[r2SCAN+rVV10] NpHg₂O₄ (P1̄): κ-weighted median phonon MFP (r2SCAN, BTE, 300 K) = 7.1 nm, r2SCAN BTE 4ph share of heat-carrying phonon scattering at room temperature = 20.1 %